DFT results

Ni6Au2NS [R-3m] was studied in DFT-r2SCAN, where its energy above hull equals 74 meV/atom, its cohesive energy equals 4.31 eV/atom, its states at Fermi level equals 0.71 per eV per atom, its unenhanced Sommerfeld coefficient equals 16.8 mJ/(mol K²), its density equals 10.76 g/cm³ and its formation energy with spin-orbit coupling equals -0.057 eV/atom.

Within DFT-r2SCAN, Fe3RhIr3 [P63/m] is found to have an energy above hull of 103 meV/atom, a cohesive energy of 5.91 eV/atom, a states at Fermi level of 0.74 per eV per atom, an unenhanced Sommerfeld coefficient of 12.18 mJ/(mol K²), a density of 14.98 g/cm³ and a formation energy with spin-orbit coupling of -0.085 eV/atom.

Mn4OF6 [P42/nmc] was studied in r2SCAN+U, where its isochoric heat capacity (50 K) equals 43 J/(mol K), its isochoric heat capacity (100 K) equals 122 J/(mol K), its isochoric heat capacity (200 K) equals 208 J/(mol K), its isochoric heat capacity (298 K) equals 239 J/(mol K), its isochoric heat capacity (600 K) equals 265 J/(mol K) and its isochoric heat capacity (1000 K) equals 271 J/(mol K).

Within r2SCAN+rVV10, La6Sn2NF [Fm-3m] is found to have an energy above hull of 43 meV/atom, a cohesive energy of 5.19 eV/atom, a states at Fermi level of 0.91 per eV per atom, an unenhanced Sommerfeld coefficient of 21.5 mJ/(mol K²), a density of 7.01 g/cm³ and a formation energy with spin-orbit coupling of -1.388 eV/atom.

Ba2CuTeO6 [I4/mmm] was studied in harmonic phonons (r2SCAN+U, with PBEsol+U's Born charges), where its ratio of the lowest phonon gap's upper edge to its lower (1 if there is no gap) by r2SCAN+U equals 1.07, its zero-point energy by r2SCAN+U equals 55.2 meV per atom, its vibrational entropy at 298 K by r2SCAN+U equals 241 J/(mol K) and its harmonic heat capacity at 298 K by r2SCAN+U equals 204 J/(mol K).

ScZnAl [P-6m2] was studied in DFT-r2SCAN, where its energy above hull equals 0.0 meV/atom, its cohesive energy equals 3.52 eV/atom, its states at Fermi level equals 0.62 per eV per atom, its unenhanced Sommerfeld coefficient equals 4.35 mJ/(mol K²) and its density equals 4.30 g/cm³.

La3Ni2Au4 [C2/m] was studied in DFT-r2SCAN, where its energy above hull equals 60 meV/atom, its cohesive energy equals 4.53 eV/atom, its states at Fermi level equals 0.72 per eV per atom, its unenhanced Sommerfeld coefficient equals 15.30 mJ/(mol K²), its density equals 10.66 g/cm³ and its formation energy with spin-orbit coupling equals -0.681 eV/atom.

CaLa2SbN [P4/mmm] was studied in r2SCAN+rVV10, where its energy above hull equals 70 meV/atom, its cohesive energy equals 4.90 eV/atom, its states at Fermi level equals 0.62 per eV per atom, its unenhanced Sommerfeld coefficient equals 7.30 mJ/(mol K²), its density equals 6.05 g/cm³ and its formation energy with spin-orbit coupling equals -1.242 eV/atom.

Y2ScAg [Imm2] was studied in DFT-r2SCAN, where its energy above hull equals 62 meV/atom, its cohesive energy equals 3.89 eV/atom, its states at Fermi level equals 1.32 per eV per atom, its unenhanced Sommerfeld coefficient equals 12.44 mJ/(mol K²) and its density equals 5.18 g/cm³.

Ba8Pd5Pt [I-4] was studied in DFT-r2SCAN, where its energy above hull equals 27 meV/atom, its cohesive energy equals 3.60 eV/atom, its states at Fermi level equals 0.42 per eV per atom, its unenhanced Sommerfeld coefficient equals 13.9 mJ/(mol K²), its density equals 6.47 g/cm³ and its formation energy with spin-orbit coupling equals -0.547 eV/atom.

Within DFT-PBEsol, ScYN2 [P2/m] is found to have a lowest optical phonon at the zone centre (negative if imaginary) of 125.4 cm⁻¹, a mean linear thermal expansion coefficient at 300 K of 9.221 10⁻⁶/K, a mean Grüneisen parameter at 300 K of 1.970, a heat capacity at constant pressure at 300 K of 81.60 J/(mol K) and an entropy at 298.15 K of 75.84 J/(mol K).

Within r2SCAN+rVV10, HfNb2Se6 [C2/m] is found to have an energy above hull of 52 meV/atom, a cohesive energy of 5.18 eV/atom, a states at Fermi level of 0.30 per eV per atom, an unenhanced Sommerfeld coefficient of 6.30 mJ/(mol K²), a density of 6.69 g/cm³ and a formation energy with spin-orbit coupling of -1.135 eV/atom.